DFT results

Calculations on GaTlSeTe (P4_2/mcm, no. 132) with PBEsol yield a cell volume of 439.7 Å³ and a number of formula units Z of 4.
Calculations on PdCo4 (R-3m, no. 166) with r²SCAN yield a cell volume (hexagonal axes, Z = 3) of 176.3 Å³.